DFT results

1. RbLiSnSb2 [#119]: r²SCAN+rVV10 interband ε2 (3 eV) 14, interband ε2 (5 eV) 10